Computed values

r2SCAN run on LuYPtAg (F-43m) finished: hyperbolic bandwidth = 0.00 eV, chroma = 27, L* value = 69, CIELAB a* = 19, b* value = 19, lowest of the three principal plasma energies = 5.46 eV
GFN1-xTB (tight binding) run on silicon carbide (SiC) (P-6m2), -0.5% equibiaxial strain in (0001) (remark: doubtful: it relaxed to a cell whose proportions differ from the given one's by over 8%) finished: lowest Γ-point phonon frequency excluding acoustic modes (imaginary reported as negative) = 12.45 cm-1